Simulation summary

Q: What does r²SCAN shifted to the HSE06 gap give for orthorhombic Li2MnSiS4 [No. 33]?
A: The energy at which direct absorption first reaches 1 per micrometre is 4.14 eV, the theoretical E_onset − E_g is 0.31 eV, the energy at which direct absorption first reaches 10 per micrometre is 4.58 eV, the 589 nm absorption coefficient due to k-conserving transitions is 0.00 per μm and the ideal solar conversion efficiency of a 0.5 micron thick PV cell without phonon-assisted absorption is 0.0 %.

Q: What does r²SCAN shifted to the HSE06 gap give for MgB2O(OH)6 [P42/n]?
A: The energy at which direct absorption first reaches 1 per micrometre is 7.99 eV, the theoretical E_onset − E_g is 0.39 eV, the energy at which direct absorption first reaches 10 per micrometre is 8.88 eV, the 589 nm absorption coefficient due to k-conserving transitions is 0.00 per μm and the ideal solar conversion efficiency of a 0.5 micron thick PV cell without phonon-assisted absorption is 0.0 %.

Q: What does r²SCAN+rVV10 shifted to the HSE06 gap give for Tutton's salt (NH4)2Mg(SO4)2·6H2O?
A: The energy at which direct absorption first reaches 1 per micrometre is 8.13 eV, the theoretical E_onset − E_g is 0.85 eV, the energy at which direct absorption first reaches 10 per micrometre is 9.26 eV, the 589 nm absorption coefficient due to k-conserving transitions is 0.00 per μm and the ideal solar conversion efficiency of a 0.5 micron thick PV cell without phonon-assisted absorption is 0.0 %.

Task: estimate the r²SCAN+rVV10 shifted to the HSE06 gap result for monoclinic C13H10BrN3 [No. 4].
Answer: energy at which direct absorption first reaches 1 per micrometre 3.43 eV, theoretical E_onset − E_g 0.23 eV, energy at which direct absorption first reaches 10 per micrometre 3.51 eV, 589 nm absorption coefficient due to k-conserving transitions 0.00 per μm and ideal solar conversion efficiency of a 0.5 micron thick PV cell without phonon-assisted absorption 1.4 %

Task: estimate the r²SCAN+rVV10 shifted to the HSE06 gap result for triclinic C22H24N2O6S [No. 1].
Answer: energy at which direct absorption first reaches 1 per micrometre 3.34 eV, theoretical E_onset − E_g 0.02 eV, energy at which direct absorption first reaches 10 per micrometre 3.35 eV, 589 nm absorption coefficient due to k-conserving transitions 0.00 per μm and ideal solar conversion efficiency of a 0.5 micron thick PV cell without phonon-assisted absorption 1.4 %

Q: What does r²SCAN shifted to the HSE06 gap give for CaCuP2O7 [P21/c]?
A: The energy at which direct absorption first reaches 1 per micrometre is 4.31 eV, the theoretical E_onset − E_g is 0.01 eV, the energy at which direct absorption first reaches 10 per micrometre is 5.23 eV, the 589 nm absorption coefficient due to k-conserving transitions is 0.00 per μm and the ideal solar conversion efficiency of a 0.5 micron thick PV cell without phonon-assisted absorption is 0.0 %.

Task: estimate the r²SCAN shifted to the HSE06 gap result for orthorhombic KP4N7 [No. 62].
Answer: energy at which direct absorption first reaches 1 per micrometre 5.67 eV, theoretical E_onset − E_g 0.30 eV, energy at which direct absorption first reaches 10 per micrometre 6.40 eV, 589 nm absorption coefficient due to k-conserving transitions 0.00 per μm and ideal solar conversion efficiency of a 0.5 micron thick PV cell without phonon-assisted absorption 0.0 %

Q: What does r²SCAN shifted to the HSE06 gap give for CsTaWO6 [Imma]?
A: The energy at which direct absorption first reaches 1 per micrometre is 4.42 eV, the theoretical E_onset − E_g is 0.20 eV, the energy at which direct absorption first reaches 10 per micrometre is 4.72 eV, the 589 nm absorption coefficient due to k-conserving transitions is 0.00 per μm and the ideal solar conversion efficiency of a 0.5 micron thick PV cell without phonon-assisted absorption is 0.0 %.

Q: What does r²SCAN shifted to the HSE06 gap give for rhombohedral Ba3Ho4O9 [No. 155] (remark: 4f levels left out)?
A: The energy at which direct absorption first reaches 1 per micrometre is 4.89 eV, the theoretical E_onset − E_g is 0.15 eV, the energy at which direct absorption first reaches 10 per micrometre is 5.14 eV, the 589 nm absorption coefficient due to k-conserving transitions is 0.00 per μm and the ideal solar conversion efficiency of a 0.5 micron thick PV cell without phonon-assisted absorption is 0.0 %.

Q: What does r²SCAN shifted to the HSE06 gap give for EuSnF7 [P21]?
A: The energy at which direct absorption first reaches 1 per micrometre is 5.05 eV, the theoretical E_onset − E_g is 0.01 eV, the energy at which direct absorption first reaches 10 per micrometre is 10.75 eV, the 589 nm absorption coefficient due to k-conserving transitions is 0.00 per μm and the ideal solar conversion efficiency of a 0.5 micron thick PV cell without phonon-assisted absorption is 0.0 %.

Q: What does r²SCAN+rVV10 shifted to the HSE06 gap give for triclinic C18H20Cl6N2Si2 [No. 2]?
A: The energy at which direct absorption first reaches 1 per micrometre is 4.45 eV, the theoretical E_onset − E_g is 0.33 eV, the energy at which direct absorption first reaches 10 per micrometre is 4.97 eV, the 589 nm absorption coefficient due to k-conserving transitions is 0.00 per μm and the ideal solar conversion efficiency of a 0.5 micron thick PV cell without phonon-assisted absorption is 0.0 %.

Task: estimate the r²SCAN+rVV10 shifted to the HSE06 gap result for triclinic C15H14BrNO4 [No. 1].
Answer: energy at which direct absorption first reaches 1 per micrometre 5.62 eV, theoretical E_onset − E_g 0.01 eV, energy at which direct absorption first reaches 10 per micrometre 5.79 eV, 589 nm absorption coefficient due to k-conserving transitions 0.00 per μm and ideal solar conversion efficiency of a 0.5 micron thick PV cell without phonon-assisted absorption 0.0 %

Task: estimate the r²SCAN+U+rVV10 shifted to the HSE06 gap result for monoclinic KCdCoCl5 [No. 15].
Answer: energy at which direct absorption first reaches 1 per micrometre 4.71 eV, theoretical E_onset − E_g 0.16 eV, energy at which direct absorption first reaches 10 per micrometre 4.79 eV, 589 nm absorption coefficient due to k-conserving transitions 0.00 per μm and ideal solar conversion efficiency of a 0.5 micron thick PV cell without phonon-assisted absorption 0.0 %

Q: What does r²SCAN+U shifted to the HSE06 gap give for RbNiCl3 [P63/mmc]?
A: The energy at which direct absorption first reaches 1 per micrometre is 4.55 eV, the theoretical E_onset − E_g is 0.11 eV, the energy at which direct absorption first reaches 10 per micrometre is 5.06 eV, the 589 nm absorption coefficient due to k-conserving transitions is 0.00 per μm and the ideal solar conversion efficiency of a 0.5 micron thick PV cell without phonon-assisted absorption is 0.0 %.

Q: What does r²SCAN+U shifted to the HSE06 gap give for Cd2Fe(PO4)2 [P-1]?
A: The energy at which direct absorption first reaches 1 per micrometre is 4.67 eV, the theoretical E_onset − E_g is 1.45 eV, the energy at which direct absorption first reaches 10 per micrometre is 6.09 eV, the 589 nm absorption coefficient due to k-conserving transitions is 0.00 per μm and the ideal solar conversion efficiency of a 0.5 micron thick PV cell without phonon-assisted absorption is 0.2 %.

Q: What does r²SCAN+rVV10 shifted to the HSE06 gap give for PbCPH6Cl3 [Pm]?
A: The energy at which direct absorption first reaches 1 per micrometre is 3.20 eV, the theoretical E_onset − E_g is 0.10 eV, the energy at which direct absorption first reaches 10 per micrometre is 3.85 eV, the 589 nm absorption coefficient due to k-conserving transitions is 0.00 per μm and the ideal solar conversion efficiency of a 0.5 micron thick PV cell without phonon-assisted absorption is 2.8 %.